First-principles data

DD-RSH-CAM run on As1 Sb1 Se3 (space group Pnma), V_Se, 4c lattice site at (0.5, 0.25, 0.12) in reduced coordinates (remark: further charges may be stable) finished: (2−/2+) CTL above the VBM = 0.74 eV, (2−/2+) CTL below the CBM = 0.09 eV
r2SCAN run on LaNiRu (space group Imma), (103) surface finished: surface energy σ = 1.36 J/m2
r2SCAN run on Hf1 Ru1 Ti2 (space group Immm) finished: ε″ (interband, 0.5 eV) = 48, ε″ (interband, 0.75 eV) = 33, ε″ (interband, 1 eV) = 26, ε″ (interband, 1.25 eV) = 28, ε″ (interband, 1.5 eV) = 28, ε″ (interband, 2 eV) = 27
r2SCAN run on C15 HoAl₂ finished: Tc for a Coulomb pseudopotential of 0.10 with 4f moments neglected = 1.3 K, Tc for a Coulomb pseudopotential of 0.16 with 4f moments neglected = 0.25 K
PBEsol run on Al1 As1 Cd1 Te1 (space group R3m) finished: bulk modulus K = 53 GPa
HSE06 run on MgYAuAg, (110) film, about 7 Å thick, with Cu for the outermost Ag finished: work function = 3.13 eV
r2SCAN run on B2 ScZn (space group Pm3̄m) (remark: metallic, and in good metals electrons carry most of the heat) finished: electronic contribution to the thermal conductivity at room temperature (Wiedemann–Franz law) = 36 W/mK, ratio of bulk modulus to shear modulus = 1.64, longitudinal acoustic velocity = 5.50 km s⁻¹, vt = 3.19 km s⁻¹, average sound velocity = 3.54 km s⁻¹, Debye temperature (ΘD) = 399 K, minimum lattice thermal conductivity κ_min = 0.95 W/mK
r2SCAN+rVV10 with HSE06 band edges run on bilayer with Mo₀.₅W₀.₅Se₂ on top of WSSe (remark: this method failed a lab check: barrier for holes) finished: valence band offset Ev(bottom layer) − Ev(top layer) = 0.194 eV
r2SCAN run on Ba2 Nb1 S6 V1 (space group C2/m) finished: Néel temperature = 79 K, TMF = 215 K, Curie-Weiss temperature θCW = -224 K, spin-wave bandwidth = 69 meV, largest spin-wave velocity = 45 km s⁻¹, smallest spin wave velocity = 13 km s⁻¹
r2SCAN run on Ag1 Au1 Se4 (space group P2/c) finished: r.m.s. amplitude of vibration of selenium parallel to the a axis at 298 K = 0.108 Å, root mean square displacement (RMSD) of Se along the crystallographic b axis at 298 K = 0.126 Å, rms displacement of Se along c at 298 K = 0.106 Å
vdW-DF2 run on Au1 Bi1 Na2 (space group Cmcm), Sn_Bi, 1 in every 8 substituted finished: calculated ε(lowest unoccupied) − ε(highest occupied) = 0.000 eV
r2SCAN+U+rVV10 run on CoSbF6 (space group P-1) finished: maximum local magnetic moment = 2.66 μ_B, saturation magnetic polarisation Js = 0.00 T, energy of the lowest non-ferromagnetic order relative to the ferromagnetic state = -13 meV per magnetic atom
r2SCAN run on Ga1 Pd1 Sm1 (space group Pnma) finished: mean Bader charge on samarium atoms = 1.50 e, mean Bader charge on palladium atoms = -1.25 e, mean Bader charge on gallium atoms = -0.25 e
PBEsol run on Ge1 Si1 W1 (space group C2/m) finished: lowest Γ-point phonon frequency excluding acoustic modes (imaginary reported as negative) = 114.8 cm⁻¹, electron-phonon coupling constant λ = 0.130, electron mean free path at room temperature = 24.03 nm
HSE06 with spin–orbit coupling run on Ag5 P1 S4 Te2 (space group Amm2), holes finished: thermopower at 600 K for a doping level of 1e+18 cm⁻³ = -31 μV K⁻¹, thermopower at 600 K for a doping level of 1e+19 cm⁻³ = 10 μV K⁻¹, thermopower at 600 K for a doping level of 1e+20 cm⁻³ = 161 μV K⁻¹, thermopower at 600 K for a doping level of 1e+21 cm⁻³ = 46 μV K⁻¹
r2SCAN run on Ni2 Sn1 Zr2 (space group Cmmm) finished: Sn 5p PDOS per atom integrated over occupied states = 3.0, occupied Sn 5p band centre relative to EF = -3.06 eV
r2SCAN+U shifted to the HSE06 gap run on FeOF (space group P21) finished: static index of refraction (electronic only) = 2.00, ε∞ = 4.00, n at 589 nm = 2.09, long-wavelength birefringence = 0.086, birefringence Δn at 589 nm = 0.093, Vd = 14
r2SCAN+rVV10 run on Ba1 Mn1 Se2 (space group Pnma) finished: mean atomic volume = 28.6 Å3/atom
HSE06 run on Sr2GaTaO6 (space group I4/m), Ta vacancy finished: (2+/3+) CTL above the VBM = 0.96 eV, (2+/3+) CTL below the CBM = 4.70 eV, (5−/−) CTL above the VBM = 2.00 eV, (5−/−) CTL below the CBM = 3.67 eV
r2SCAN run on Mg3 N3 W1 (space group Cmcm), calculated at 600 K finished: cubic force at classical thermal amplitudes (% of harmonic) = 22, percent of heat-carrying phonon scattering due to four-phonon processes = 8, percentage of lattice thermal conductivity from wave-like tunnelling = 10
r2SCAN+rVV10 with HSE06 band edges run on P4/nmm PaAs2(001) on P-4m2 AlInAs2(100) [zincblende (110)] (remark: this method failed a lab check: a barrier's change between two metals on one substrate) finished: n-type Schottky barrier height = 0.69 eV, p-type Schottky barrier height = 0.71 eV
r2SCAN with spin–orbit coupling run on Ni1 Pd3 (space group I4/mmm) finished: Ni orbital magnetic moment (spin quantization axis along c) = 0.088 μ_B, mL(Ni) with spins along the a direction = 0.084 μ_B
PET-OMAD-S (machine-learned potential) run on As1 Bi3 Nb1 Ta3 (space group Cm) finished: mean atomic volume = 21.1 Å3/atom
r2SCAN with HSE06 band edges run on As1 Mg2 P3 Si2 (space group C2), Hᵢ, optimal growth conditions for forming the defect finished: formation energy at the VBM for charge state +1 = 0.39 eV, formation energy at the VBM for charge state -1 = 3.18 eV